Simulation summary

formula & symmetry & functional & maximum distance from O to its first-shell neighbors [Å] \\
\hline
Sr₂GeO₄ & Fddd & DFT (r2SCAN) & 1.771 \\